Calculations on triclinic PbMn₄O₇(SeO₃) (P1) with r2SCAN+U+rVV10 yield an exfoliation energy of 28.3 meV Å⁻² and an exfoliation energy per unit area without the van der Waals term of 13.5 meV Å⁻².
Calculations on Ba6IrN (C2/m) with r2SCAN+rVV10 yield an exfoliation energy of 36.3 meV Å⁻², an exfoliation energy of 233 meV per atom, a single-layer electronic density of states at the Fermi energy of 0.75 per eV per atom, a work function of the layer of 2.51 eV and a net magnetic moment of the monolayer of 0.97 μB per formula unit.
Calculations on NiMn2Te6 (P-31m) with r2SCAN+rVV10 yield an exfoliation energy of 24.5 meV Å⁻², an exfoliation energy of 108 meV per atom, an exfoliation energy from a more stable stacking of 25.3 meV Å⁻², a single-layer electronic density of states at the Fermi energy of 0.41 per eV per atom and a work function of the layer of 4.83 eV.
With r2SCAN+rVV10, we obtain for monoclinic AgIrCl₆ (C2) an exfoliation energy of 14.6 meV Å⁻², an exfoliation energy of 62 meV per atom and a single-layer ionization energy (IE) of 7.15 eV.